Calculated properties

Fr2NiSe2 (space group Immm); r2SCAN+rVV10; volume of the unit cell (10 atoms): 315.6 Å³; volume per atom: 31.56 Å³
HfAg2In (space group P2/m); r2SCAN (remark: doubtful); cell volume V: 79.78 Å³; number of atoms in the cell: 4
BaSr3Mg4 (space group Im-3m, No. 229); HSEsol; unit cell volume: 596.4 Å³; number of formula units Z: 2
AgFeAs (space group P4/nmm, No. 129); PBE; unit-cell volume: 93.47 Å³; number of formula units Z: 2
Ag2ZnSnS4 (silver zinc tin sulfide) (space group Fmm2, No. 42); PBEsol; volume of the unit cell (Z = 4): 711.9 Å³
Al2SbP (space group I-42d, No. 122); HSEsol; unit-cell volume (16 atoms): 385.1 Å³
Li6AtBr5 (space group C2/m, No. 12); r2SCAN; volume of the conventional unit cell: 535.0 Å³; number of atoms in the cell: 24; volume per atom: 22.29 Å³
Ni2Mn3O8 (space group R-3m, No. 166); r2SCAN; volume of the conventional unit cell (hexagonal axes): 411.1 Å³; number of atoms in the cell: 39
vacancy-ordered double perovskite Cs2PdI6; WC; unit cell volume: 1398 Å³; number of formula units Z: 4; volume per atom: 38.84 Å³
Gd2CBr (space group R-3m, No. 166); r2SCAN; unit cell volume (hexagonal axes, Z = 3): 259.8 Å³
Ga3OBr5 (space group P-1, No. 2); r2SCAN+rVV10; unit-cell volume (18 atoms): 518.2 Å³; volume per atom: 28.79 Å³
ScGa2Ge (space group P4/mmm, No. 123); r2SCAN; unit cell volume: 69.40 Å³; number of atoms in the cell: 4
Ag6CdGe (space group P4/mmm); HSE06; volume of the conventional unit cell (Z = 1): 144.1 Å³; volume per atom: 18.02 Å³
SiBiS3 (space group P-31m, No. 162); r2SCAN+rVV10; unit cell volume: 244.4 Å³; number of atoms in the cell: 10
HfNbSe2Te2 (space group Cm); HSE06+D3(BJ); unit cell volume: 284.7 Å³; number of formula units Z: 2
NaCuZn3Te4 (space group P6_3mc, No. 186); HSE06+D3; unit cell volume: 451.4 Å³; number of formula units Z: 2